Calculated properties

Within revTPSS, orthorhombic manganese tetraboride (MnB₄) (Immm) (remark: other calculations of this phase find no net moment) is found to have a total spin moment of 0.57 μB per formula unit.